[HSE06] Al2YBiO6 [Cm]: cell volume V = 231.7 Å³, number of formula units Z = 2
[PET-OMat-S (machine-learned potential)] N1 Si1 V1 Zr1 [R3m, rhombohedral]: cell volume V (hexagonal axes, 12 atoms) = 163.3 Å³
[PBE] Mo1 W1 [Cmmm, orthorhombic]: cell volume V = 191.6 Å³, number of formula units Z = 6
[PBEsol] Sb3 Sn1 [R-3m, rhombohedral]: cell volume V (hexagonal axes) = 690.3 Å³, number of formula units Z = 6, volume per atom = 28.76 Å³
[PBEsol] PbGe4 [Imm2]: cell volume V = 520.3 Å³, number of formula units Z = 4
[AM05] LuRh2 Laves phase: cell volume V (24 atoms) = 399.8 Å³
[Stillinger-Weber (force field)] Cd3Zn2Te5 [R3m]: cell volume V (hexagonal axes) = 947.2 Å³, number of formula units Z = 3, volume per atom = 31.57 Å³
[rSCAN] Hf2S [P63/mmc]: cell volume V (Z = 2) = 116.0 Å³
[r2SCAN+rVV10] O3 Si1 Zn1 [P4/mbm, tetragonal]: cell volume V = 275.2 Å³, number of atoms in the cell = 20
[PET-OMAD-S (machine-learned potential)] Cd4 S2 Se3 Zn1 [Cm, monoclinic]: cell volume V (20 atoms) = 508.9 Å³
[r2SCAN] Ir2 Ni1 [P-3m1, trigonal]: cell volume V (Z = 1) = 39.57 Å³, volume per atom = 13.19 Å³
[PBEsol] Ni1 Ru3 [Immm, orthorhombic]: cell volume V = 102.5 Å³, number of formula units Z = 2